SrInGe (C2/m, monoclinic) / r2SCAN meta-GGA / electron-phonon resistivity at 300 K 48 uOhm cm
BaIn$_{4}$ (I4/mmm, tetragonal) / r2SCAN meta-GGA / electron-phonon resistivity at 300 K 27 uOhm cm
ThNi$_{2}$B$_{2}$C (I4/mmm, tetragonal) / PBEsol + spin-orbit coupling / electron-phonon resistivity at 300 K 23 uOhm cm
Ni$_{3}$Cu (P4/mmm, tetragonal) / DFT (PBEsol) / electron-phonon resistivity at 300 K 8 uOhm cm
Sr$_{2}$Sn$_{2}$AsP (P4mm, tetragonal) / r2SCAN meta-GGA / electron-phonon resistivity at 300 K 53 uOhm cm
NiCuSb$_{2}$ (P-3m1, trigonal) / PBEsol + spin-orbit coupling / electron-phonon resistivity at 300 K 9 uOhm cm
LaAgIn$_{5}$ (P4/mmm, tetragonal) / r2SCAN meta-GGA / electron-phonon resistivity at 300 K 23 uOhm cm
Ca$_{2}$PtZn (Amm2, orthorhombic) / DFT (PBEsol) / electron-phonon resistivity at 300 K 16 uOhm cm
AlLaSn (I4/mmm, tetragonal) / r2SCAN meta-GGA (remark: doubtful) / electron-phonon resistivity at 300 K 63 uOhm cm
Ag$_{7}$Al (Fm-3m, cubic) / DFT (PBEsol) / electron-phonon resistivity at 300 K 5 uOhm cm
Sr3Ir4Sn4 (I-43m) / r2SCAN meta-GGA / electron-phonon resistivity at 300 K 130 uOhm cm
Hf$_{4}$CN$_{3}$ (Cmmm, orthorhombic) / DFT (PBEsol) / electron-phonon resistivity at 300 K 12 uOhm cm
Nb$_{2}$W$_{2}$CN$_{3}$ (Pmm2, orthorhombic), on the lattice of V2W2CN3 / r2SCAN meta-GGA / electron-phonon resistivity at 300 K 34 uOhm cm
MnCo$_{2}$Al$_{3}$ (P4/mmm, tetragonal) / DFT (PBEsol) / electron-phonon resistivity at 300 K 15 uOhm cm
TaIr3 (P63/mmc), on the lattice of TaNi3 / r2SCAN meta-GGA / electron-phonon resistivity at 300 K 4 uOhm cm
Ti3MoAl2 (P-3m1) / r2SCAN meta-GGA / electron-phonon resistivity at 300 K 60 uOhm cm